Calculated properties

Task: estimate the PET-OMat-S (machine-learned potential) result for As$_4$Ca$_3$Cd$_2$ (C2/m, No. 12).
Answer: conventional cell volume (Z = 2) 444.3 Å³

Task: estimate the r2SCAN result for CVZn (P1, No. 1).
Answer: cell volume V 930.5 Å³ and number of atoms in the cell 78

Task: estimate the PBEsol result for CHf$_3$Ti$_2$ (P6$_3$/mmc, No. 194).
Answer: volume of the conventional unit cell (Z = 2) 205.8 Å³

Q: What does r²SCAN+rVV10 give for O$_7$Ru$_2$W (P2$_1$/c, No. 14)?
A: The unit cell volume (40 atoms) is 441.6 Å³.

Q: What does r2SCAN give for LaCuAl (P21/c)?
A: The cell volume is 264.2 Å³ and the number of atoms in the cell is 12.

Task: estimate the rev-vdW-DF2 result for σ-Ta2Al (P42/mnm).
Answer: volume of the conventional unit cell (Z = 10) 507.6 Å³

Task: estimate the r2SCAN result for Be$_3$P$_2$ (P-42$_1$m, No. 113).
Answer: unit cell volume (10 atoms) 127.5 Å³

Task: estimate the PBEsol result for rock-salt PbS.
Answer: volume of the conventional unit cell 206.2 Å³, number of formula units Z 4 and volume per atom 25.78 Å³

Q: What does HSEsol give for Cs$_2$I$_3$Rb (Cmcm, No. 63)?
A: The cell volume V (24 atoms) is 1164 Å³.

Q: What does PBEsol give for L12 Cu3Au (Pm-3m)?
A: The volume of the unit cell (Z = 1) is 51.20 Å³.

Q: What does r2SCAN give for GdLiO$_2$ (Pnma, No. 62)?
A: The volume of the conventional unit cell (Z = 4) is 206.7 Å³.

Q: What does HSE06+D3 give for HfS$_4$Se$_2$Sn$_2$ (C2/m, No. 12)?
A: The volume of the conventional unit cell is 437.7 Å³ and the number of atoms in the cell is 18.

Q: What does r2SCAN give for chalcopyrite As$_2$CdSi?
A: The unit cell volume is 383.5 Å³ and the number of formula units Z is 4.

Task: estimate the r²SCAN+D3(BJ) result for Ga$_3$PSb$_2$ (Imm2, No. 44).
Answer: unit cell volume (Z = 2) 303.3 Å³

Q: What does PW91 give for CdTe$_4$Zn$_3$ (P-43m, No. 215)?
A: The unit cell volume (8 atoms) is 245.6 Å³.

Task: estimate the r2SCAN result for K2PbF2I4 (I4/mmm).
Answer: cell volume (18 atoms) 634.9 Å³

Q: What does PBE give for MgSi$_3$ (P-6m2, No. 187)?
A: The unit cell volume (Z = 1) is 65.89 Å³.

Task: estimate the revPBE result for ScBiO2Se (I4mm).
Answer: volume of the conventional unit cell 176.6 Å³ and number of formula units Z 2

Q: What does PET-OMat-S (machine-learned potential) give for AgCuPdSn (R3m, No. 160)?
A: The unit-cell volume (hexagonal axes, Z = 6) is 402.8 Å³.

Q: What does r2SCAN give for InLiNiZr (F-43m, No. 216)?
A: The conventional cell volume is 251.7 Å³ and the number of formula units Z is 4.

Task: estimate the r2SCAN result for CsCuNpS$_3$ (Cmcm, No. 63).
Answer: unit cell volume 637.7 Å³ and number of atoms in the cell 24

Q: What does GFN1-xTB (tight binding) give for GeSi (P3m1, No. 156)?
A: The conventional cell volume is 879.6 Å³, the number of atoms in the cell is 38 and the volume per atom is 23.15 Å³.

Q: What does PBE+D3(BJ) give for NbS$_2$Se$_2$Sn (P3m1, No. 156)?
A: The unit cell volume is 127.5 Å³, the number of atoms in the cell is 6 and the volume per atom is 21.26 Å³.

Q: What does r²SCAN+rVV10 give for BaN$_4$Si$_2$Sr (Pbca, No. 61)?
A: The volume of the unit cell is 873.0 Å³ and the number of formula units Z is 8.